First-principles data

## PdAuAgSn2 (P3m1)
PET-OMat-S (machine-learned potential) results
unit-cell volume: 106.2 Å³
number of atoms in the cell: 5

## Ge<sub>2</sub>HgS<sub>2</sub>Te (P-3m1, trigonal)
DFT-PBEsol results
unit-cell volume: 129.1 Å³
number of formula units Z: 1

## Ni12Sn3Bi (P4/mmm)
DFT-r2SCAN results
unit-cell volume: 204.6 Å³
number of formula units Z: 1
volume per atom: 12.79 Å³

## KAg<sub>2</sub>TaS<sub>4</sub> (I-42m, tetragonal)
r²SCAN+rVV10 results
unit-cell volume (16 atoms): 388.5 Å³

## barium zinc oxide (P3<sub>1</sub>21, trigonal)
rigid-ion Morse (force field) results
unit-cell volume (12 atoms): 204.9 Å³

## Ru<sub>3</sub>As<sub>2</sub> (P-3m1, trigonal)
optB88-vdW results
unit-cell volume (5 atoms): 79.53 Å³

## Ba2La2As3 (R-3m)
r²SCAN+rVV10 results
unit-cell volume (hexagonal axes): 781.4 Å³
number of formula units Z: 3

## CoCuNiS4 (Imma)
r²SCAN+rVV10 results
unit-cell volume: 421.1 Å³
number of atoms in the cell: 28

## Sc<sub>2</sub>Zr<sub>2</sub>Cd (I4/mmm, tetragonal)
rev-vdW-DF2 results
unit-cell volume (Z = 2): 223.0 Å³

## BaFe<sub>2</sub>HfO<sub>6</sub> (R-3c, rhombohedral)
PBE+U results
unit-cell volume (hexagonal axes, Z = 6): 934.2 Å³

## pyrite-type PtP2 (Pa-3)
HISS+SOC results
unit-cell volume: 182.4 Å³
number of atoms in the cell: 12

## Ruddlesden-Popper Ba2ZrO4 (I4/mmm)
rigid-ion Morse (force field) results
unit-cell volume (14 atoms): 238.5 Å³
volume per atom: 17.04 Å³

## 4H-stannic sulfide (P6<sub>3</sub>mc, hexagonal)
rev-vdW-DF2 results
unit-cell volume (Z = 2): 138.3 Å³

## InSiTe<sub>3</sub> (P-31m, trigonal)
SevenNet-l3i5+D3(BJ) (machine-learned potential) results
unit-cell volume (10 atoms): 307.3 Å³

## Cr<sub>3</sub>OsO<sub>6</sub>F<sub>2</sub> (P2<sub>1</sub>2<sub>1</sub>2, orthorhombic)
r²SCAN+rVV10 results
unit-cell volume (24 atoms): 243.6 Å³

## ZrNbGe (P4/nmm, tetragonal)
MACE-MPA-0 (machine-learned potential) results
unit-cell volume (6 atoms): 113.0 Å³

## calcite-type nickelous carbonate
PBE+U results
unit-cell volume (hexagonal axes, Z = 6): 284.1 Å³

## AuInSe<sub>2</sub> (I4/mcm, tetragonal)
PET-OMAD-S (machine-learned potential) results
unit-cell volume: 346.7 Å³
number of atoms in the cell: 16
volume per atom: 21.67 Å³

## BaNiSi3 (I4mm)
DFT-r2SCAN results
unit-cell volume (Z = 2): 185.1 Å³
volume per atom: 18.51 Å³

## HfTa2H4 (I41/a)
r²SCAN+rVV10 results
unit-cell volume: 266.3 Å³
number of atoms in the cell: 28
volume per atom: 9.510 Å³

## K2CaCdBiSb (I212121)
SevenNet-l3i5 (machine-learned potential) results
unit-cell volume (24 atoms): 868.1 Å³

## RbKAgSb (Ama2, orthorhombic)
MACE-MPA-0 (machine-learned potential) results
unit-cell volume: 592.2 Å³
number of formula units Z: 4
volume per atom: 37.01 Å³

## CsCuAu<sub>2</sub>S<sub>2</sub> (Cmcm, orthorhombic)
r²SCAN+rVV10 results
unit-cell volume: 633.1 Å³
number of atoms in the cell: 24

## La<sub>2</sub>PdAu (P2<sub>1</sub>/m, monoclinic)
DFT-r2SCAN results
unit-cell volume (Z = 2): 213.3 Å³